Calculated properties

tetragonal Au7GaSn2Sb2 (space group I4/mmm) by DFT (r2SCAN) -> permittivity at 633 nm (ε1) -12, permittivity at 633 nm (ε2) 16
orthorhombic MgAl4S7 (space group Pmn21) by hybrid DFT (HSE06) -> theoretical band gap 4.1 eV
trigonal Mg6Sn2Ge (space group P-3m1) by DFT (r2SCAN) -> energy above hull 14 meV/atom, cohesive energy 2.57 eV/atom, density 3.46 g/cm³, formation energy with spin-orbit coupling -0.278 eV/atom
rhombohedral Ga7P4As3 (space group R3m) by DFT (r2SCAN) -> static permittivity 12
orthorhombic BaAu3Al2 (space group Cmcm) by DFT (r2SCAN) -> absorption of a small sphere in water (400 to 700 nm) 19 μm²/μm³, absorption of a small sphere in water (700 to 1350 nm) 6.4 μm²/μm³
chalcopyrite Ga0.5Al0.5P by DFT (r2SCAN) -> mean electron mass 0.38 electron masses
Ca8IrGa2 (space group C2/m) by DFT (r2SCAN) -> plasma frequency 1.94 eV, rms Fermi velocity 2.39 ×10⁵ m/s, resistivity times mean free path 33.7 ×10⁻¹⁶ Ω m², lowest plasma frequency 1.86 eV, highest plasma frequency 2.06 eV, resistivity times mean free path along best axis 30.3 ×10⁻¹⁶ Ω m²
Ga7Te78Se15 glass by r2SCAN with HSE06's shift (remark: a learned potential made the glass) -> refractive index at 1550 nm 4.359
Ca3As2O6 (space group P-1) by G0W0 with spin-orbit coupling -> theoretical band gap 5.9 eV
RhGa3 (space group P42/mnm), (100) surface, 6.5 Å film by DFT (PBEsol) -> density of states within about 0.2 eV of the Fermi level 0.506 states/eV per atom
2H-CuAlO2 (space group P63/mmc), aluminum antisite on the copper site (AlCu) by r2SCAN with HSE06 band edges -> transition level above valence band (0/-1) 3.09 eV, transition level below conduction band (0/-1) 0.40 eV
trigonal CsTlSeO3 (space group P-3m1) by r2SCAN shifted to the HSE06 gap -> refractive index at 589 nm (across c) 2.00, refractive index at 589 nm (along c) 1.91
Hf2CN (space group R-3m) by DFT (r2SCAN) -> resistivity at 300 K 11 μΩ cm
ScPd5As (space group P4/mmm), Al substituting for As, 1 in 4 by DFT (r2SCAN) -> substitution energy -0.8 eV
tetragonal ScAu8 (space group I4/mmm) by DFT (r2SCAN) -> plasma frequency 5.19 eV, rms Fermi velocity 6.81 ×10⁵ m/s, resistivity times mean free path 13.4 ×10⁻¹⁶ Ω m², lowest plasma frequency 4.95 eV, highest plasma frequency 5.62 eV, resistivity times mean free path along best axis 12.0 ×10⁻¹⁶ Ω m²
Mo3Au (space group Pm-3n) by HSE03 -> theoretical band gap 0.0 eV
Rb2CrCl4F2 (space group Fmmm) by r2SCAN+U+rVV10 shifted to the HSE06 gap -> refractive index at 589 nm (along a) 1.74, refractive index at 589 nm (along b) 1.96, refractive index at 589 nm (along c) 1.81
cubic Tl2Pd2O7 (space group Fd-3m) by DFT (r2SCAN) -> theoretical least direct gap 1.54 eV, theoretical band gap with spin-orbit coupling 1.43 eV
orthorhombic Cs2AsP2 (space group Fmmm) by r2SCAN+rVV10 -> energy of formation -0.6 eV per atom
orthorhombic Nd3B2N4 (space group Immm) by DFT (r2SCAN) -> permittivity at 633 nm (ε1) 6.1, permittivity at 633 nm (ε2) 3.0
monoclinic NaTiBr4 (space group P2/m) by r2SCAN+U+rVV10 -> hole mass (along b) 1.6 m_e
RhTeI (space group P21/m) by r2SCAN+rVV10 -> hole mass (at 18° from [10−1]) 0.82 m_e, hole mass (along b) 0.85 m_e, hole mass (at 23° from the normal to the ab plane) 1.8 m_e
orthorhombic W2V2CN3 (space group Cmmm) by hybrid DFT (HSE06) -> theoretical band gap 0.0 eV
gillespite (BaFeSi4O10) by r2SCAN+U -> energy above hull 0.0 meV/atom, density 3.35 g/cm³ [measured: density = 3.404 g/cm³ (gillespite, calculated from cell, X-ray)]
tetragonal BiScSe (space group P4/nmm) by r2SCAN+rVV10 -> bulk modulus 55 GPa
triclinic VOF2 (space group P1) by r2SCAN+U shifted to the HSE06 gap -> refractive index at 589 nm (at 54° from a) 1.99, refractive index at 589 nm (at 43° from b) 2.11, refractive index at 589 nm (at 43° from c) 2.52
arupite (Ni3(PO4)2·8H2O), 300 K by r2SCAN+U+rVV10 -> cubic forces at classical thermal displacements percent of harmonic 16
orthorhombic Cs2KPuBr5 (space group Cmc21) by r2SCAN+U -> theoretical band gap 0.4 eV
hexagonal SrZnOSe (space group P63mc) by hybrid DFT (HSE06) -> theoretical band gap 3.2 eV
orthorhombic Zr4AsP2 (space group Cmcm) by DFT (r2SCAN) -> resistivity times mean free path along worst axis 29.1 ×10⁻¹⁶ Ω m²
monoclinic Zr2TiNi3PdAs4 (space group Pm) by DFT (r2SCAN) -> shear modulus 65.7 GPa, Young's modulus 171 GPa, Poisson ratio 0.30, density 7.60 g/cm³, hydrostatic bulk modulus 142 GPa, universal anisotropy index 0.12
orthorhombic CaAuSn2 (space group Cmcm) by DFT (r2SCAN) (remark: elastically unstable) -> density 7.95 g/cm³